Computed values

When Fe₅IrPt₂ in I4/mmm is calculated with r2SCAN + SOC, the magnetic anisotropy constant is 10.5 MJ/m³, the magnetic anisotropy energy is 1.4 meV per magnetic atom, the magnetic anisotropy field is 14 T, the magnetic hardness parameter is 1.95, the bound on the energy product is 691 kJ/m³ and the spin magnetisation is 1.86 T.

We ran r2SCAN + SOC on MnTi(BO₃)₂ in R-3 and found that its magnetic anisotropy constant is 0.024 MJ/m³ and its magnetic anisotropy energy is 0.014 meV per magnetic atom.

When TiFePt₃ in C2/c is calculated with r2SCAN + SOC, the magnetic anisotropy constant is 0.50 MJ/m³, the magnetic anisotropy energy is 0.23 meV per magnetic atom, the magnetic anisotropy field is 2.4 T, the magnetic hardness parameter is 1.51, the bound on the energy product is 55 kJ/m³ and the spin magnetisation is 0.53 T.

We ran r2SCAN + SOC on VTe₄ in P4/nbm and found that its magnetic anisotropy constant is 0.45 MJ/m³ and its magnetic anisotropy energy is 0.40 meV per magnetic atom.

When ordered Hf₀.₅Zr₀.₅Fe in P4/mmm is calculated with r2SCAN + SOC, the magnetic anisotropy constant is 1.67 MJ/m³.

We ran r2SCAN + SOC on FePdAl₂ in P4/mmm and found that its magnetic anisotropy constant is 0.50 MJ/m³ and its magnetic anisotropy energy is 0.16 meV per magnetic atom.

We ran r2SCAN + SOC on FeAl₆Ge₂ in P-62m and found that its magnetic anisotropy constant is 0.037 MJ/m³ and its magnetic anisotropy energy is 0.033 meV per magnetic atom.

We ran r2SCAN + SOC on Cr₃SBr₇ in P3m1 and found that its magnetic anisotropy constant is 0.032 MJ/m³, its magnetic anisotropy energy is 0.018 meV per magnetic atom and its spin magnetisation is 0.38 T.

We ran r2SCAN + SOC on LiNiCl₄ in P-1 and found that its magnetic anisotropy constant is 0.27 MJ/m³ and its magnetic anisotropy energy is 0.20 meV per magnetic atom.

We ran r2SCAN + SOC on tetragonal Ca₃Mn₂O₇ and found that its magnetic anisotropy constant is 0.046 MJ/m³ and its magnetic anisotropy energy is 0.019 meV per magnetic atom.

We ran r2SCAN + SOC on h-lithium manganese borate and found that its magnetic anisotropy constant is -0.22 MJ/m³ and its magnetic anisotropy energy is -0.081 meV per magnetic atom.

We ran r2SCAN + SOC on Ir₂FeGa in I4/mmm and found that its magnetic anisotropy constant is 7.60 MJ/m³, its magnetic anisotropy energy is 2.6 meV per magnetic atom, its magnetic anisotropy field is 20 T, its magnetic hardness parameter is 3.16, its bound on the energy product is 190 kJ/m³ and its spin magnetisation is 0.98 T.

When ScFeCoB₂ in I-4m2 is calculated with r2SCAN + SOC, the magnetic anisotropy constant is 0.74 MJ/m³, the magnetic anisotropy energy is 0.12 meV per magnetic atom, the magnetic anisotropy field is 3.1 T, the magnetic hardness parameter is 1.61, the bound on the energy product is 72 kJ/m³ and the spin magnetisation is 0.60 T.

We ran r2SCAN + SOC on C₁₀H₁₂Cl₄MnN₂ in P-1 and found that its magnetic anisotropy constant is 0.0033 MJ/m³, its magnetic anisotropy energy is 0.0075 meV per magnetic atom and its spin magnetisation is 0.16 T.

We ran r2SCAN + SOC on CaCrGe₃ in P6₃/mmc and found that its magnetic anisotropy constant is 0.28 MJ/m³ and its magnetic anisotropy energy is 0.16 meV per magnetic atom.

We ran r2SCAN + SOC on TiCoPd₂ in P4/mmm and found that its magnetic anisotropy constant is 0.47 MJ/m³, its magnetic anisotropy energy is 0.16 meV per magnetic atom and its spin magnetisation is 0.17 T.

We ran r2SCAN + SOC on Cr3Mn2Ga2 in R-3m and found that its magnetic anisotropy constant is -0.62 MJ/m³ and its magnetic anisotropy energy is -0.077 meV per magnetic atom.

We ran r2SCAN + SOC on Fe₆ZnGe in P-6m2 and found that its magnetic anisotropy constant is -0.68 MJ/m³, its magnetic anisotropy energy is -0.069 meV per magnetic atom and its spin magnetisation is 1.82 T.

We ran r2SCAN + SOC on MnRhPtCu in F-43m and found that its magnetic anisotropy constant is 5.86 MJ/m³ and its magnetic anisotropy energy is 2.0 meV per magnetic atom.

We ran r2SCAN + SOC on MnNb₃Se₆ in P6₃22 and found that its magnetic anisotropy constant is -0.42 MJ/m³, its magnetic anisotropy energy is -0.55 meV per magnetic atom and its spin magnetisation is 0.24 T.

We ran r2SCAN + SOC on CaMg2MnS4 in I4/mmm and found that its magnetic anisotropy constant is 0.039 MJ/m³ and its magnetic anisotropy energy is 0.037 meV per magnetic atom.

When Ba₂MnSi₂O₇ in C2/c is calculated with r2SCAN + SOC, the magnetic anisotropy constant is 0.016 MJ/m³ and the magnetic anisotropy energy is 0.018 meV per magnetic atom.

When Ti₃MnNi₂Al₃ in P-62m is calculated with r2SCAN + SOC, the magnetic anisotropy constant is -0.15 MJ/m³, the magnetic anisotropy energy is -0.029 meV per magnetic atom and the spin magnetisation is 0.06 T.

We ran r2SCAN + SOC on Mn₅GeSi₂ in Amm2 and found that its magnetic anisotropy constant is 0.31 MJ/m³, its magnetic anisotropy energy is 0.040 meV per magnetic atom, its magnetic anisotropy field is 0.48 T, its magnetic hardness parameter is 0.39, its bound on the energy product is 427 kJ/m³ and its spin magnetisation is 1.60 T.